Simulation summary

r2SCAN gives Ti4Bi3 (space group I-43d) a magnetic moment of 0.00 μB/formula unit.
r2SCAN predicts that Ni6GeS2 (space group I4mm) has a magnetic moment of 0.17 μB/formula unit.
r2SCAN predicts that europium disilicide (EuSi2) (space group P6/mmm) (remark: not the ground state) has a magnetic moment of 6.88 μB/formula unit.
PBEsol+SOC predicts that MnCuCo4Sn2 (space group P4/mmm) (remark: another spin order may be lower) has a magnetic moment of 5.34 μB/formula unit.
r2SCAN predicts that La7Co2Sn3 (space group Cmmm) has a magnetic moment of 0.00 μB/formula unit.
optB86b-vdW gives Cu6ZnGe (space group P-6m2) a magnetic moment of 0.00 μB/formula unit.
revPBE predicts that FeCoPt3Ni3 (space group P-4m2) (remark: another spin order may be lower) has a magnetic moment of 8.52 μB/formula unit.
r2SCAN predicts that K3Y(BO3)2 (space group Pnnm) has a magnetic moment of 0.00 μB/formula unit.
HSE06 predicts that Zr2VMn (space group R-3m) (remark: another spin order may be lower) has a magnetic moment of 3.86 μB/formula unit.
r2SCAN gives SrNb3O6 (space group P-6) (remark: the magnetic order is undecided) a magnetic moment of 0.18 μB/formula unit.
r2SCAN gives CsTaSBr4 (space group C2) a magnetic moment of 0.00 μB/formula unit.
r2SCAN gives Sc4ZrN4 (space group I4/m) a magnetic moment of 0.00 μB/formula unit.
LDA gives B1 uranium arsenide (remark: another spin order may be lower) a magnetic moment of 1.83 μB/formula unit.
r2SCAN+U gives Ce3VO6 (space group R-3) a magnetic moment of 5.0 μB/formula unit.
r2SCAN+rVV10 predicts that K2MnVF6 (space group R-3) has a magnetic moment of 2.0 μB/formula unit.
r2SCAN+rVV10 predicts that BaRuIrAs2 (space group I-4m2) has a magnetic moment of 0.00 μB/formula unit.